First-principles data

W5Si3 (I4/mcm) was studied in PET-OMAD-S (machine-learned potential), where its unit cell volume equals 454.6 Å³ and its number of atoms in the cell equals 32.
Ba$_{3}$Ir$_{4}$B$_{4}$ (I4/mmm) was studied in r2SCAN+rVV10, where its cell volume (Z = 2) equals 474.8 Å³ and its volume per atom equals 21.58 Å³.
Co (P6/mmm) was studied in MEAM (force field), where its cell volume (3 atoms) equals 33.50 Å³.
BaAl2Te4 (I422) was studied in PBEsol+D3(BJ), where its unit cell volume equals 453.1 Å³, its number of formula units Z equals 2 and its volume per atom equals 32.37 Å³.
CsCl-type PdAl was studied in revPBE, where its conventional cell volume equals 29.58 Å³, its number of atoms in the cell equals 2 and its volume per atom equals 14.79 Å³.
KFe$_{10}$GaGe$_{2}$As$_{2}$ (Pm) was studied in r²SCAN, where its unit cell volume equals 243.5 Å³, its number of atoms in the cell equals 16 and its volume per atom equals 15.22 Å³.
Within PET-MAD-S 1.6 (machine-learned potential), monoclinic AlNbO$_{4}$ is found to have a conventional cell volume of 282.3 Å³ and a number of formula units Z of 4.
MnV$_{2}$F$_{6}$ (P4$_{2}$/mnm) was studied in r2SCAN+U, where its unit cell volume (18 atoms) equals 229.3 Å³ and its volume per atom equals 12.74 Å³.